compound, symmetry, system, functional, remark, result
Al3Ge, No. 221, -, r2SCAN, -, "relative width of the superconducting gap distribution on the Fermi surface in r2SCAN, with any spin-orbit coupling correction 32 %; clean-limit λ_L (r2SCAN, SOC-corrected where applicable) 22 nm; ξ_0 (clean limit, r2SCAN + any SOC correction) 129 nm; product λ⟨ω²⟩ of EPC constant and mean square phonon frequency 340 meV²; logarithmic average phonon frequency ω_log in r2SCAN, including any spin-orbit correction 12.5 meV"
GaO6Sc2V, No. 146, -, HSE06, -, "calculated smallest direct band-gap energy E_g,dir 3.20 eV"
"amorphous Si–Sb–Se (25 at.% Si, 15 at.% Sb and 60 at.% Se)", -, -, r2SCAN+rVV10, a learned potential made the glass; its conductivities tend to be high, Cahill–Pohl κ_min at 300 K 0.26 W m⁻¹ K⁻¹; high-T Cahill-Watson-Pohl minimum thermal conductivity 0.26 W m⁻¹ K⁻¹; longitudinal sound velocity v_l 2.27 km/s; v_T 1.24 km/s
ordered CaSi0.5Ge0.5O3, No. 26, -, PBEsol, -, V/N 12.8 Å3/atom
Hg2Zn5Cd3S2Te8, P1, -, optB88-vdW, -, calculated band gap 0.61 eV
Mn3Cm2Sb3O14, No. 12, -, r2SCAN+U, -, E_hull 13 meV/atom; density ρ 7.62 g/cm^3; total magnetic moment 8 μB per formula unit; formation energy with SOC -2.279 eV atom⁻¹
gupeiite (triiron silicide), -, -, BEEF-vdW, -, B_0 203 GPa
Sn4Bi, R-3m, -, r2SCAN+rVV10, -, "Drude plasma energy ħΩ_p 9.50 eV; RMS Fermi velocity 13.5 ×10⁵ m/s; ρ_0λ product 7.59 ×10⁻¹⁶ Ω m²; ω_p,min 8.66 eV; max. plasma freq. 9.89 eV; resistivity scaling figure of merit ρλ for the best axis 6.97 ×10⁻¹⁶ Ω m²"
cesium dichloroiodate (CsICl2), No. 166, -, r2SCAN+rVV10, -, "calculated smallest direct band-gap energy E_g,dir 3.01 eV; calculated E_gap with SO coupling 2.54 eV"
phosphoryl nitride (PON), No. 145, -, r2SCAN shifted to the HSE06 gap, -, n_∞ 1.79; optical dielectric constant 3.19; refractive index n (λ = 589 nm) 1.81; birefringence Δn at long wavelengths 0.015; birefringence at a wavelength of 589 nm 0.017; Abbe number 61
InMgZnZr, No. 47, -, r2SCAN, -, nearest-neighbour Mg–Zn distance 3.01 Å; nearest-neighbour Zr–In distance 3.01 Å
boron(III) bromide (BBr3), No. 176, external pressure of 8 GPa, HSE06+BSE, -, exciton binding energy (lowest direct state) 0.827 eV; index of refraction at 589 nm (excitons included) 2.240
La3Pt2Ge4, C2/m, "(010) surface, 6.5 Å film", HSE12s, -, work function φ 3.80 eV
BiFS, No. 186, -, r2SCAN, -, "wavenumber of the lowest-lying optical phonon at the Brillouin zone centre (negative if imaginary) 28.13 cm⁻¹; κ_l,avg (300 K) 2.701 W m⁻¹ K⁻¹; lattice thermal conductivity perpendicular to the c axis at 300 K 3.438 W m⁻¹ K⁻¹; c-axis lattice thermal conductivity at 300 K 1.227 W m⁻¹ K⁻¹; mean phonon thermal conductivity κ_ph at 300 K, excluding phonon-isotope scattering 2.701 W m⁻¹ K⁻¹"
Au6Cu2Mn, No. 12, -, r2SCAN, -, avg. Bader charge (Mn) 1.04 e; avg. Bader charge (Cu) 0.34 e; avg. Bader charge (Au) -0.29 e
wurtz-stannite CdCu2Se4Si, -, -, r2SCAN, -, thermal expansion contribution to the band gap temperature coefficient at 300 K -0.14 meV/K; zero-point lattice expansion (ZPLE) contribution to the band gap ZPR -22 meV; thermal expansion (TE) correction to the static-lattice bandgap at 300 K -48 meV
monoclinic HfO2, P21/c, F on O's site next to Sr on Hf's site, r2SCAN, -, metastable transition level ε(0/−1) measured from the VBM 0.27 eV
CrMgO7P2, No. 5, -, r2SCAN+U shifted to the HSE06 gap, -, real part of the refractive index at 589 nm with the electric field 33° off the a axis 1.64; principal index of refraction at λ = 589 nm with vibration direction 48° from c 1.66; RI at 589 nm (along b) 1.67
La8Zn2Sn, C2/m, -, r2SCAN, -, avg. Bader charge (La) 0.62 e; avg. Bader charge (Zn) -1.56 e; avg. Bader charge (Sn) -1.81 e
Ge2Sn (110) surface, No. 51, -, r2SCAN, -, γ_surf 0.82 J m-2
GaMg2P2Rh5, No. 127, -, r2SCAN, -, Bader volume averaged over Mg sites 5.5 Å3; Bader volume averaged over Rh sites 18.5 Å3; Bader volume averaged over Ga sites 13.4 Å3; Bader volume averaged over P sites 13.3 Å3
zinc blende mercury(II) telluride, -, +3% axial strain along [111] at fixed cross-section, PBEsol, -, strain energy per atom 6.472 meV/atom; longitudinal stress in uniaxial tension (+) or compression (−) 1.996 GPa
CdCl8Tl6, No. 225, -, r2SCAN+rVV10, -, E_hull 52 meV/atom; cohesive energy 2.95 eV atom⁻¹; density ρ 5.38 g/cm^3; formation energy with SOC -1.145 eV atom⁻¹
ordered Mg0.75Zn0.25O (001) surface, No. 123, "outermost layer MgO, subsurface MgO and MgO, from the bulk band edges", HSE06, -, surface electron affinity χ 0.83 eV
O4PtSr2, No. 142, -, r2SCAN, -, total magnetic moment per atom 0.00 μ_B/atom
AlF9In2, No. 150, conduction-band electrons, r2SCAN+SOC, -, S at carrier concentration 1e+18 cm⁻³ and T = 900 K -554 μV K⁻¹; S at carrier concentration 1e+19 cm⁻³ and T = 900 K -357 μV K⁻¹; S at carrier concentration 1e+20 cm⁻³ and T = 900 K -172 μV K⁻¹
MnBPO4(OH)2, P3221, -, r2SCAN+U, -, effective hole mass parallel to the ab plane 44 m_0; effective hole mass along the crystallographic c axis 32 m_0
Ra2S4Th, No. 55, -, r2SCAN+rVV10, -, effective mass of electrons along the crystallographic c axis 0.50 m_0; effective electron mass in the a direction 0.89 m_0; b-axis electron effective mass 1.1 m_0
amorphous HfZrLaOx (Hf:Zr:La = 62:33:5), -, -, r2SCAN+rVV10, a learned potential made the glass, Cahill–Pohl κ_min at 300 K 0.94 W m⁻¹ K⁻¹; high-T Cahill-Watson-Pohl minimum thermal conductivity 1.0 W m⁻¹ K⁻¹; longitudinal sound velocity v_l 4.99 km/s; v_T 2.57 km/s
S2SiTe3Y6, No. 12, -, r2SCAN+rVV10, -, "color coordinate L* 62; a* value 2; CIELAB b* (+ yellow, − blue) 4; CIE 1976 a,b chroma 5"
CdMg2S2Se, No. 36, -, MS-PBEl, -, heat of formation -1.16 eV atom⁻¹
BiO4Sc, No. 13, -, Boltzmann equation in r2SCAN+rVV10, -, "proportion of κ_lat due to interband phonon tunnelling at 300 K (r2SCAN with vdW interactions) 2.48 %; lattice thermal conductivity anisotropy ratio κ_max/κ_min at 300 K (BTE, r2SCAN) 1.23; lowest directional κ_L at 300 K (r2SCAN, phonon BTE) 10.23 W m⁻¹ K⁻¹; mean fractional phonon linewidth ⟨Γ/ω⟩ at T = 300 K from vdW-corrected r²SCAN 1.2 %; κ_l,avg (300 K, phonon BTE, r2SCAN) 11.55 W m⁻¹ K⁻¹"